{"compound": "ZnIr3", "space_group": "Imm2, No. 44", "method": "r²SCAN", "volume of the conventional unit cell (Z = 2) [Å³]": 112.2}
{"compound": "α-manganous sulfate", "method": "PBE", "unit cell volume [Å³]": 302.4, "number of atoms in the cell": 24}